Computed values

Compound & Space group & Case & Method & Remark & Result \\
\hline
tetragonal Ga2AlP2Sb & No. 119 & pressurized to 3 GPa & TM & - & computed Eg 0.68 eV \\
P63/mcm Ti5Si3(10-10) on Imma Zn2SnO4(100) [spinel (110)] & - & - & r2SCAN+rVV10 with HSE06 band edges & this method failed a lab check: a barrier's change between two metals on one substrate & electron barrier height -0.240 eV; hole barrier height 3.06 eV \\
Sr2FeIrO6 & P21/c & - & DFT-HSE06 & - & largest unsigned sphere-projected magnetic moment among iron sites 4.00 Bohr magnetons; largest unsigned sphere-projected magnetic moment among iridium sites 0.98 Bohr magnetons; largest unsigned sphere-projected magnetic moment among oxygen sites 0.23 Bohr magnetons \\
anti-Ruddlesden-Popper Ca4Sb2O & I4/mmm & - & r2SCAN+rVV10 shifted to the HSE06 gap & - & static refractive index n(0) 2.76; electronic contribution to the dielectric constant 7.63; real refractive index (589 nm) 3.24; long-wavelength birefringence 0.090; birefringence Δn at 589 nm 0.175; direct optical absorption onset E_onset at 1 μm⁻¹ 1.84 eV \\
orthorhombic Mg3In5 intermetallic & No. 65 & - & DFT-r2SCAN & - & volume 23.5 Å³ per atom \\
P6/mmm ZrB2(10-11) on Fm-3m TiN(100) & - & - & r2SCAN+rVV10 & - & ideal work of separation 2.31 J m⁻²; minimum interfacial distance 2.26 Å; junction contact potential 1.28 eV \\
tetragonal KMnBr2Cl & No. 123 & - & r2SCAN+U+rVV10 & - & electron effective mass in the ab plane 0.32 m_e; me* along c 0.40 m_e \\
Cu4Zn4Al & I4/mmm & - & DFT-r2SCAN & - & worst-axis resistivity scaling figure of merit ρ0 × λ 9.01 ×10⁻¹⁶ Ω m² \\